First-principles data

## Ba2Sb (Fm-3m)
DFT-PBEsol results
unit-cell volume (12 atoms): 534.3 Å³

## Ag₄CaSb (F-43m, cubic)
OFR2 results
unit-cell volume (24 atoms): 489.3 Å³
volume per atom: 20.39 Å³

## Cu2InGaO4 (P-3m1)
DFT (LDA) results
cell volume V: 96.55 Å³
number of formula units Z: 1

## MnFeCo6 (Fm-3m)
SevenNet-l3i5 (machine-learned potential) results
cell volume (32 atoms): 351.5 Å³
volume per atom: 10.98 Å³

## delafossite CuFeO₂
DFT-r2SCAN results
unit cell volume (hexagonal axes): 136.0 Å³
number of atoms in the cell: 12

## F₃LiNa₂ (P-3m1, trigonal)
DFT-PBEsol results
cell volume (6 atoms): 65.52 Å³

## AsCaK (P4/nmm, tetragonal)
DFT-r2SCAN results
cell volume V: 199.9 Å³
number of atoms in the cell: 6

## ordered Cd₀.₅Zn₀.₅S (R3m, rhombohedral)
DFT-r2SCAN results
volume of the conventional unit cell (hexagonal axes): 536.9 Å³
number of atoms in the cell: 24

## CsGaHP (P3m1, trigonal)
DFT-PBEsol results
unit cell volume (Z = 1): 89.19 Å³

## La5V2O12 (C2)
r²SCAN+U results
unit-cell volume (38 atoms): 572.7 Å³

## EuO₃Si (Cmc2₁, orthorhombic)
DFT-r2SCAN results
unit cell volume: 289.2 Å³
number of atoms in the cell: 20
volume per atom: 14.46 Å³

## CdSe₃Sr₂ (Immm, orthorhombic)
DFT-r2SCAN results
unit-cell volume (12 atoms): 338.9 Å³
volume per atom: 28.24 Å³

## B2 RuTi (Pm-3m, cubic)
DFT-PBE results
conventional cell volume (2 atoms): 29.26 Å³

## AlCdInTe₄ (I-4, tetragonal)
PET-MAD-S 1.6 (machine-learned potential) results
volume of the conventional unit cell (14 atoms): 480.2 Å³

## Mo₂Ni₆Ru₃W (C2/m, monoclinic)
DFT-r2SCAN results
unit cell volume (24 atoms): 298.8 Å³

## S₂SeZn₃ (R3, rhombohedral)
Stillinger-Weber (force field) results
unit cell volume (hexagonal axes): 756.4 Å³
number of atoms in the cell: 36
volume per atom: 21.01 Å³

## MgO₂₀P₄V₄ (P-1, triclinic)
r²SCAN+U results
cell volume V (Z = 1): 325.1 Å³

## BaMgNa₂O₈V₂ (P-3, trigonal)
DFT-PBEsol results
unit cell volume: 185.0 Å³
number of formula units Z: 1

## HfS₃SeW (P3m1, trigonal)
PBE+D3(BJ) results
cell volume (6 atoms): 119.0 Å³

## Mg6CoNiAu4 (I4/mmm)
DFT-r2SCAN results
remark: doubtful: the cells may be in different spin or electronic states, so their differences needn't come from the stated change
cell volume (24 atoms): 392.2 Å³
volume per atom: 16.34 Å³

## Hg₂InY₂ (P4/mbm, tetragonal)
PET-OMAD-S (machine-learned potential) results
cell volume: 246.3 Å³
number of formula units Z: 2

## CuInMn₂ (F-43m, cubic)
PET-OMat-S (machine-learned potential) results
conventional cell volume (Z = 4): 240.2 Å³

## Al₂N₅Sc₂Y (C2/m, monoclinic)
rev-vdW-DF2 results
cell volume V: 219.4 Å³
number of atoms in the cell: 20

## Mg3SeTe2 (P3m1)
PBE+D3(BJ) results
conventional cell volume (6 atoms): 182.5 Å³
volume per atom: 30.42 Å³